DFT results

| Crystal | Space group | Method | Remark | Result |
|---|---|---|---|---|
| Sr₃V₅O₁₂ | Ia-3d | r2SCAN+U | - | magnetic moment per formula unit 7.0 μB |
| MnCoIr | Imma | r2SCAN meta-GGA | not the ground state | magnetic moment per formula unit 6.25 μB |
| zincblende cadmium monosulfide | F-43m | HSE06 hybrid DFT | - | total spin moment 0.00 μB per formula unit |
| ZrTiCl5F | I4mm | DFT (PBEsol) | not the ground state | total spin moment per formula unit 1.85 μB |
| copper(II) aluminate spinel | - | PBEsol+D3(BJ) | - | net moment m per formula unit 1.00 Bohr magnetons |
| Hg₂TeBr₃ | P2₁/c | r2SCAN+D4 | - | total magnetic moment per formula unit 0.00 μB |
| Sc₆AgGa₂ | P4₂/mnm | r2SCAN meta-GGA | - | total moment μ_tot 0.00 μB per formula unit |
| ScAuGe | P-6m2 | r2SCAN meta-GGA | - | total magnetic moment per formula unit 0.00 μB |
| Hf₂CAs | P6₃/mmc | r2SCAN meta-GGA | - | total magnetic moment 0.00 μB per formula unit |
| WAs14O24 | P1 | r2SCANh | - | net magnetic moment 0.00 μB per formula unit |
| Nb₆RuPd | Pm-3 | r2SCAN meta-GGA | - | magnetic moment 0.00 μB per formula unit |
| ZnBeTe₂ | I-42d | r2SCAN+rVV10 | - | magnetic moment 0.00 μB per formula unit |
| Mg4Se3S | Pmm2 | r2SCAN+rVV10 | - | total moment μ_tot 0.00 μB per formula unit |
| NaFeBr4 | P4/mmm | DFT (PBEsol) | - | total magnetic moment 0.00 μB per formula unit |
| Fe₅Pt₃Ni₂ | P4/mmm | DFT (PBE) | another spin order may be lower | total spin moment 16.01 μB/formula unit |
| Fe₄Ta₂O₉ | C2 | r2SCAN+U | - | net moment per formula unit 0.00 μB |
| Rb₃OsS₄ | I4/mmm | LAK | another spin order may be lower | magnetic moment per formula unit 1.18 μB |
| SbCrF6 | R-3 | TM | another spin order may be lower | total moment μ_tot 3.00 μB per formula unit |
| Ti₃Co₃BP₂ | P-62m | r2SCAN meta-GGA | - | total magnetic moment 0.00 μB/formula unit |
| Ba₂MnTe₃ | Pnma | r2SCAN+rVV10 | - | magnetic moment 0.00 μB/formula unit |
| KVSi₂O₆ | Pnma | r2SCAN+U+rVV10 | - | magnetic moment 0.00 μB per formula unit |
| ScSeCl | Pmmn | r2SCAN+D4 | - | net moment per formula unit 0.00 μB |
| ScMg₂Si₂ | P2₁/c | r2SCAN meta-GGA | - | net moment 0.00 μB/formula unit |
| CsAuCl₂F | I4/mmm | DFT (PBE) | - | magnetic moment 0.00 μB/formula unit |